Simulation summary

Compound; Space group; System; Theory; Remark; Result
Ba3(AsO4)2; #166; Mo substituting for As (Mo_As); DFT-HSE06; -; "transition level above valence band (+1/0) 4.45 eV; transition level below conduction band (+1/0) 1.83 eV; transition level above valence band (0/-1) 5.41 eV; transition level below conduction band (0/-1) 0.88 eV"
ScSb3Te6; #166; Sc vacancy (V_Sc); r2SCAN+rVV10 with HSE06 band edges; -; "transition level above valence band (+1/-3) 0.22 eV; transition level below conduction band (+1/-3) 0.76 eV"
alpha-quartz SiO2; P3221; interstitial Pt; r2SCAN with HSE06 band edges; further charges may be stable; "transition level above valence band (+2/+1) 1.70 eV; transition level below conduction band (+2/+1) 6.08 eV; transition level above valence band (+1/0) 3.49 eV; transition level below conduction band (+1/0) 4.29 eV; transition level above valence band (0/-2) 6.11 eV; transition level below conduction band (0/-2) 1.67 eV"
CdBeS2; #33; interstitial Cd (Cd_i); DFT-HSE06; -; "transition level above valence band (-1/-2) 3.36 eV; transition level below conduction band (-1/-2) 0.23 eV"